## cubic Y$_4$Ir$_7$Pb$_6$ intermetallic (Im$\bar{3}$m, #229)
PBEsol results
formation enthalpy: -0.33 eV per atom